ScTi3N4 [Cmmm] by LDA → volume of the unit cell 151.1 Å³, number of formula units Z 2
cesium potassium iridium fluoride CsKIrF6 [No. 149] by r²SCAN → volume of the conventional unit cell 201.6 Å³, number of formula units Z 1
gallium aluminum antimonide GaAl4Sb5 [No. 44] by PBEsol → unit-cell volume 583.9 Å³, number of atoms in the cell 20
intermetallic Pd12In3Sn [No. 123] by PBEsol → conventional cell volume (Z = 1) 250.5 Å³